Simulation summary

| Crystal | Space group | System | Functional | Remark | E_f(q = 0, EF = E_VBM) [eV] | E_f(q = -1, EF = E_VBM) [eV] | E_f(q = -2, EF = E_VBM) [eV] |
|---|---|---|---|---|---|---|---|
| Cu2ZnSiSe2S2 | C2 | S vacancy, at the allowed chemical potentials that minimize its formation energy | r2SCAN with HSE06 band edges | further charges may be stable | 1.92 | 3.29 | 5.12 |